DFT results

- SrPd4P2 in Cmmm: r2SCAN shortest Pd–P bond length 2.39 Å, shortest Sr–Pd bond length 3.11 Å
- orthorhombic MgSe₂O₅ in Pbcn, No. 60, point defect F_O, Wyckoff position 8d at (0.19, 0.21, 0.16): r2SCAN with HSE06 band edges E_ZPL (electron capture, initial charge +1) 2.25 eV, classical barrier for nonradiative electron capture in the +1 charge state 0.11 eV
- monoclinic MgCr₃O(PO₄)₃ in P2₁/m, No. 11: r2SCAN+U average Bader volume of Mg 5.9 Å³, average Bader volume of Cr 8.1 Å³, average Bader volume of P 2.8 Å³, average Bader volume of O 14.6 Å³
- rhombohedral FeRhO₃ in R3c, No. 161, start: r²SCAN: spin-polarised G0W0@r2SCAN (with r2SCAN+U's spin-orbit coupling added) Eg (r²SCAN+G₀W₀+SOC) 1.84 eV, energy separation between spin-up and spin-down conduction band minima from single-shot GW on r2SCAN with SOC 0.00 eV, energy of the lowest unoccupied d level above the conduction band minimum (G0W0 on r2SCAN, with SOC) 0.00 eV
- trigonal Tl₂S in P3̄m1, No. 164: optB86b-vdW (remark: doubtful: it relaxed to a cell whose proportions differ from the given one's by over 8%; without LO-TO splitting) highest Γ-point phonon frequency 167 cm^-1
- CaPdAl2 in Pnma: r2SCAN N_3d(EF) of Ca in states/(eV·Ca atom) 0.31, N_4d(EF) of Pd in states/(eV·Pd atom) 0.12, N_3p(EF) of Al in states/(eV·Al atom) 0.31
- CaRh2GaSi in I4mm: optB88-vdW cell volume per atom 18 Å³/atom
- rhombohedral ScAlO₃ in R3̄, No. 148: r2SCAN √⟨u²⟩ per Cartesian component for Sc at 0 K 0.040 Å, √⟨u²⟩ per Cartesian component for Al at 0 K 0.043 Å, √⟨u²⟩ per Cartesian component for O at 0 K 0.051 Å
- Sc4AsN3 in Pm-3m: r2SCAN heat of formation -1.6 eV/atom
- monoclinic La₄N₂Te₃ in C2/c, No. 15: r2SCAN+rVV10 E_hull 29 meV atom⁻¹, E_coh 5.68 eV/atom, mass density 6.21 g/cm³, ΔEf with SOC -1.894 eV/atom
- orthorhombic PrAsS in Pnma, No. 62, electron transport: r2SCAN + spin-orbit coupling (remark: The undoped crystal's own electrons and holes change the coefficient by 10 μV/K or more up to 10¹⁸ per cm³ at 300 K, up to 10¹⁹ at 600 K and up to 10²⁰ at 900 K, and the second set's often at heavier doping and lower temperature too. Those values hang on the gap, and on giving electrons and holes the same relaxation time. r2SCAN usually makes a gap too narrow. In the DFT code and without spin-orbit coupling, HSE06 gives these bands a gap of 0.05 eV) Seebeck coefficient S at T = 900 K and doping concentration 1e+18 cm⁻³ -69 uV/K, Seebeck coefficient S at T = 900 K and doping concentration 1e+19 cm⁻³ -97 uV/K, Seebeck coefficient S at T = 900 K and doping concentration 1e+20 cm⁻³ -146 uV/K, Seebeck coefficient S at T = 900 K and doping concentration 1e+21 cm⁻³ -56 uV/K
- triclinic TaHI₆ in P1̄, No. 2: r2SCAN+rVV10 E_hull 26 meV atom⁻¹, E_coh 2.79 eV/atom, mass density 5.57 g/cm³, ΔEf with SOC -0.361 eV/atom
- tetragonal LaTi₂Ga₂ in I4/mmm, No. 139: r2SCAN+rVV10 heat of formation -0.5 eV/atom
- TaPd7 in C2/m, Au substituting for Pd (next to 8 Pd and 4 Ta), 1 in 28: r2SCAN+D3(BJ)-ATM+SOC near-Fermi-level density of states (DOS, window half-width ≈ 0.4 eV) 0.511 states/eV per atom
- orthorhombic Ag₅BiS₄ in Pmmn, No. 59: r2SCAN shifted to the HSE06 gap refractive index n (λ → ∞) 3.00, electronic contribution to the dielectric constant 9.01, 589 nm refractive index 3.47, optical anisotropy Δn in the long-wavelength limit 0.244, birefringence Δn at 589 nm 0.478, photon energy hν at the 1 per micron onset of direct absorption 1.34 eV
- tetragonal ZnAl₂GeN₄ in I4̄2m, No. 121: r2SCAN+rVV10 G-modulus 116 GPa, Young modulus 293 GPa